Mn₂FeGe₃ (Cmmm) was studied in r2SCAN, where its E_form equals -0.1 eV/atom.
Within r²SCAN+rVV10, Sr₂BiGeS₅ (Cmc2₁) is found to have an E_form of -1.3 eV/atom.
LiRhH₃ (Pm3̄m) was studied in r2SCAN, where its E_form equals -0.4 eV/atom.
PbSn2HgTe4 (P2/m) was studied in SCAN (remark: doubtful: it includes the strain energy of another functional's geometry), where its E_form equals -0.2 eV/atom.
B20 FeGe (P213) was studied in rVV10, where its E_form equals 0.0 eV/atom.
Nb₂AlC MAX phase was studied in r²SCANh, where its E_form equals -0.6 eV/atom.
Within PBEsol, ScTiMn₄ (F4̄3m) is found to have an E_form of -0.2 eV/atom.
Sc3Ru2Pt (P4/mmm) was studied in LDA (remark: doubtful: it includes the strain energy of another functional's geometry), where its E_form equals -0.8 eV/atom.